DFT results

Compound & Symmetry & System & Functional & Molecular NH$_3$ adsorption energy (DFT, r2SCAN) [eV] \\
\hline
Sc$_3$Ge$_7$ & Cmmm, orthorhombic & (010) slab & r2SCAN & -0.96 \\